Computed values

According to Boltzmann equation in PET-OMat, on a structure that the potential relaxed and DFT didn't, V4PdO9 (space group P4/n, #85) (temperature: 300) has an off-diagonal share of the lattice thermal conductivity at 300 K in an MLIP-based BTE calculation of 10.73 %, a four-phonon scattering fraction for heat-carrying phonons at 300 K (BTE, MLIP) of 8.9 %, a phonon mean free path at which the normalized cumulative κ_L reaches 0.5 (BTE with an MLFF, T = 300 K) of 10.4 nm, a κ_L along a at 300 K (MLIP, BTE) of 6.83 W/m-K, a MLIP-BTE κ_l ∥ b at 300 K of 6.83 W/m-K and a c-axis phonon thermal conductivity κ_ph at T = 300 K (Boltzmann transport equation, MLFF) of 11.14 W/m-K.
According to Boltzmann equation in PET-MAD, on a structure that the potential relaxed and DFT didn't, GaIn4YN6 (space group R3m, #160) (temperature: 300, grain: 50) has an off-diagonal share of the lattice thermal conductivity at 300 K in an MLIP-based BTE calculation of 2.00 %, a four-phonon scattering fraction for heat-carrying phonons at 300 K (BTE, MLIP) of 5.0 %, a phonon mean free path at which the normalized cumulative κ_L reaches 0.5 (BTE with an MLFF, T = 300 K) of 187.5 nm, a κ_L along a at 300 K (MLIP, BTE) of 21.50 W/m-K, a MLIP-BTE κ_l ∥ b at 300 K of 21.50 W/m-K and a c-axis phonon thermal conductivity κ_ph at T = 300 K (Boltzmann transport equation, MLFF) of 23.11 W/m-K.